Calculated properties

According to r2SCAN, Au1 In1 Ni4 (space group F-43m) has a shortest Ni–Ni distance of 2.40 Å, a d_NN(Ni–Au) of 2.82 Å and a d_NN(Ni–In) of 2.82 Å. At the r2SCAN level, Er3Si5 on Ga2AsSb(110) shows an interfacial energy of 0.11 J m-2. According to HSE06, BaTiP2O8 (space group P-3m1) has a theoretical E_g (direct) of 4.162 eV, a second-order elastic constant C11 of 40.28 GPa, a second-order elastic constant C12 of 258.7 GPa, a second-order elastic constant C13 of 31.43 GPa, a second-order elastic constant C33 of 78.75 GPa and a second-order elastic constant C44 of -56.83 GPa. According to r2SCAN+U, KMnF4·H2O(10-1) (space group C2/c) (terminated by H over HO) has an average surface stress (f_xx + f_yy)/2 (positive in tension) of 0.0 N/m. At the r2SCAN level, TaCoGa (space group P-6m2) shows a number of electrons in occupied 5d states per Ta atom of 4.1, a DOS-weighted average of E − E_F over occupied Ta 5d states of -2.55 eV, a number of electrons in occupied 3d states per Co atom of 7.8, a DOS-weighted average of E − E_F over occupied Co 3d states of -1.92 eV, a number of electrons in occupied 4s states per Ga atom of 1.1 and a DOS-weighted average of E − E_F over occupied Ga 4s states of -7.40 eV. According to r2SCAN+U, Cu1 Mg1 Mn3 O8 (space group C2/m) has a valence band effective density of states N_v at room temperature of 1e+20 cm^-3, a splitting between the top valence band and the next same-spin band of 1.50 eV and a depth of the opposite-spin valence-band top below the VBM of 0.66 eV. According to r2SCAN, Au1 Pd5 Sc6 (space group Cmmm) has a bulk modulus of 120 GPa. According to r2SCAN+U, F6 Ni2 Zn1 (space group P42/mnm) (temp. 600 K) has a phonon frequency below which 50% of the heat is carried for a grain size of 100 nm of 94 cm-1 and a phonon frequency below which 90% of the heat is carried for a grain size of 100 nm of 212 cm-1.